Simulation summary

We ran r2SCAN on Ir$_3$RuO$_8$ (No. 71) and found that its resistivity times mean free path along worst axis is 19.5 ×10⁻¹⁶ Ω m² and its spin polarisation of current is 31 %. We ran r2SCAN on Al$_{12}$MgSc$_3$ (No. 123) and found that its resistivity times mean free path along worst axis is 18.6 ×10⁻¹⁶ Ω m². We ran r2SCAN on InSc$_2$ (No. 194) and found that its resistivity times mean free path along worst axis is 26.6 ×10⁻¹⁶ Ω m² and its spin polarisation of current is 46 %. We ran r2SCAN+rVV10 on InSr$_2$GeTe$_5$ (No. 36) and found that its resistivity times mean free path along worst axis is 372 ×10⁻¹⁶ Ω m². When Ga$_3$NiCa$_4$ (No. 25) is calculated with r2SCAN, the resistivity times mean free path along worst axis is 60.3 ×10⁻¹⁶ Ω m². We ran r2SCAN on ZnCo$_2$B (No. 12) and found that its resistivity times mean free path along worst axis is 31.3 ×10⁻¹⁶ Ω m². We ran r2SCAN+rVV10 on GeIrSe$_4$ (No. 12) and found that its resistivity times mean free path along worst axis is 44.1 ×10⁻¹⁶ Ω m². We ran r2SCAN+rVV10 on Ca4Rh (Cmce) and found that its resistivity times mean free path along worst axis is 26.2 ×10⁻¹⁶ Ω m². We ran r2SCAN on V6WRu (Amm2) and found that its resistivity times mean free path along worst axis is 8.71 ×10⁻¹⁶ Ω m² and its spin polarisation of current is 4 %. When La12Co5Ru (C2/m) is calculated with r2SCAN+rVV10, the resistivity times mean free path along worst axis is 28.3 ×10⁻¹⁶ Ω m². When LaCuSb2 (P4/nmm) is calculated with r2SCAN+rVV10, the resistivity times mean free path along worst axis is 84.4 ×10⁻¹⁶ Ω m². We ran r2SCAN on LaCoGeSi (P21/m) and found that its resistivity times mean free path along worst axis is 30.0 ×10⁻¹⁶ Ω m² and its spin polarisation of current is 34 %. When Pt$_9$Ca$_2$Ba (No. 166) is calculated with r2SCAN, the resistivity times mean free path along worst axis is 45.8 ×10⁻¹⁶ Ω m². When Zn$_2$Sc$_3$Y (No. 26) is calculated with r2SCAN, the resistivity times mean free path along worst axis is 57.9 ×10⁻¹⁶ Ω m². When In$_3$Ti$_2$Zr$_3$ (No. 193) is calculated with r2SCAN, the resistivity times mean free path along worst axis is 42.9 ×10⁻¹⁶ Ω m² and the spin polarisation of current is -29 %. When Rh$_6$Fe$_3$Cr (No. 11) is calculated with r2SCAN, the resistivity times mean free path along worst axis is 24.6 ×10⁻¹⁶ Ω m² and the spin polarisation of current is 2 %. We ran r2SCAN on CrHfSi (No. 129) and found that its resistivity times mean free path along worst axis is 52.2 ×10⁻¹⁶ Ω m². When Zn$_2$AuRh (No. 123) is calculated with r2SCAN, the resistivity times mean free path along worst axis is 23.4 ×10⁻¹⁶ Ω m². When GaCu$_2$NiLa (No. 44) is calculated with r2SCAN, the resistivity times mean free path along worst axis is 29.3 ×10⁻¹⁶ Ω m². When Bi$_2$Sn (No. 12) is calculated with r2SCAN+rVV10, the resistivity times mean free path along worst axis is 11.1 ×10⁻¹⁶ Ω m². When Cu$_2$Ca$_2$Si (No. 15) is calculated with r2SCAN, the resistivity times mean free path along worst axis is 79.3 ×10⁻¹⁶ Ω m². We ran r2SCAN on SrLa4Zn5 (P4/mmm) and found that its resistivity times mean free path along worst axis is 28.3 ×10⁻¹⁶ Ω m² and its spin polarisation of current is 0.0 %. When Zn$_6$Au$_5$La$_3$ (No. 71) is calculated with r2SCAN, the resistivity times mean free path along worst axis is 24.8 ×10⁻¹⁶ Ω m². We ran r2SCAN on Al$_3$W$_2$Sc$_4$C$_3$ (No. 15) and found that its resistivity times mean free path along worst axis is 70.0 ×10⁻¹⁶ Ω m².